Reported measurements

## AlSb (zinc blende, F-43m, 8 atoms per cell)
Lab-measured results
unit cell volume: 227 Å³, or 28.37 Å³ per atom